Formula; Symmetry; Case; Method; Remark; Result
strontium lutetium oxide (Sr₃Lu₂O₆); I4/mmm; -; r²SCAN; -; "average volume of strontium atoms by Bader partitioning 17.9 Å³; average volume of lutetium atoms by Bader partitioning 12.8 Å³; average volume of oxygen atoms by Bader partitioning 16.8 Å³"
Sc2Pd9Ag; P4/mmm; -; r²SCAN; -; "electric field gradient V_zz at Sc -0.32 ×10²¹ V/m²; quadrupole asymmetry parameter for scandium 0.00; absolute value of the nuclear quadrupole coupling constant of scandium 1.69 MHz; highest NQR transition frequency for Sc 0.362 MHz"
dysprosium yttrium oxide (Dy₃YO₆); Ia3̄; -; HSE06; -; "density ρ 7.52 g/cm³; energy relative to competing phases 0 meV per atom"
LaAs₂P; Pm; -; HSE06 + spin-orbit coupling; -; "undoped Seebeck coefficient along the best-conducting direction at 300 K 65 uV/K; undoped Seebeck coefficient along the best-conducting direction at 600 K 39 uV/K; undoped Seebeck coefficient along the best-conducting direction at 900 K -4 uV/K; thermoelectric power of the undoped crystal along its second-best conducting axis at 300 K -69 uV/K; thermoelectric power of the undoped crystal along its second-best conducting axis at 600 K -66 uV/K; thermoelectric power of the undoped crystal along its second-best conducting axis at 900 K -58 uV/K"
intermetallic YAuAl; Pnma; -; r²SCAN; -; "phonon cut-off frequency ν_max 304 1/cm; average phonon frequency 154 1/cm; Debye temperature θ_D from the average phonon frequency 296 K; largest gap in the vibrational density of states (VDOS) 50 1/cm; vibrational energy at 0 K 28.7 meV per atom; specific heat at constant volume at 298 K 0.226 J/g·K"
niobium molybdenum silicide (NbMoSi); Fmmm; spin-orbit: if heavy; r²SCAN with the coupling to phonons; -; Sommerfeld coefficient γ (r2SCAN, SOC-corrected where applicable) 9.92 mJ/(mol K²)
3R-RhCuO₂; -; -; r²SCAN+U; -; "modulus of rigidity (G) 46 GPa; Young's modulus of elasticity 127 GPa"
PtMoSe₂Te₂; P3̄m1; -; r²SCAN; doubtful: it includes the strain energy of another functional's geometry; heat of formation -0.27 eV per atom
Sr3Te2S; I4/mmm; N on Te's site; r²SCAN+rVV10 with HSE06 band edges; -; "charge-state transition level (0/-1) referenced to the VBM 1.08 eV; charge-state transition level (0/-1) under the CBM 1.43 eV"
calcium cobalt nickel carbide (Ca₄Co₂NiC₅); C2/m; -; r²SCAN; -; "stiffness matrix element C11 141 GPa; stiffness matrix element C12 32.7 GPa; stiffness matrix element C13 100 GPa; stiffness matrix element C22 176 GPa; stiffness matrix element C23 41.7 GPa; stiffness matrix element C33 120 GPa"
lithium lanthanum titanium oxide (LiLaTiO₄); P4/nmm; at T = 600 K; r²SCAN; -; "lattice thermal conductivity along the a axis 4.0 W/(m·K); LTC along the b-axis 4.0 W/(m·K); phonon thermal conductivity parallel to c 2.7 W/(m·K)"
intermetallic Ba₂MgZn₃Sn₄; P4̄m2; -; r²SCAN; -; average volume per atom 26.4 Å^3/atom
manganese aluminum tin germanide (Mn₄AlSnGe); C2/m; -; r²SCAN; -; "density ρ 6.44 g/cm³; energy relative to competing phases 42 meV per atom; cohesion energy 3.52 eV per atom; electronic density of states at the Fermi level N(E_F) 0.42 per eV per atom"
BaCuCrSe3; P21/m; -; r²SCAN shifted to the HSE06 gap; -; "calculated E_onset − E_g 0.12 eV; direct-transition absorption onset at α = 10 × 10⁴ cm⁻¹ 2.12 eV; α_direct at λ = 589 nm 9.3 per μm; η_max of an ideal 0.5 μm thick solar cell (direct transitions only) 27.3 %"
C₁₄H₈Ag₂N₈; P1̄; electrons in the conduction band; HSE06 + spin-orbit coupling; -; "300 K Seebeck coefficient when doped to 1e+18 carriers per cubic centimeter -551 uV/K; 300 K Seebeck coefficient when doped to 1e+19 carriers per cubic centimeter -354 uV/K; 300 K Seebeck coefficient when doped to 1e+20 carriers per cubic centimeter -170 uV/K; 300 K Seebeck coefficient when doped to 1e+21 carriers per cubic centimeter -48 uV/K"
potassium uranium zirconium selenide (K₂U₂ZrSe₆); C2/m; -; r²SCAN+rVV10; -; net magnetization 0.55 μB per atom